Simulation summary

We ran r2SCAN meta-GGA on La2Fe2Si2C (No. 12) and found that its DOS at the Fermi level is 0.23 per eV per atom. When Al2Si2O7 (C2/m) is calculated with r2SCAN meta-GGA, the average QTAIM charge of Al is 2.60 e, the average QTAIM charge of Si is 3.35 e and the average QTAIM charge of O is -1.70 e.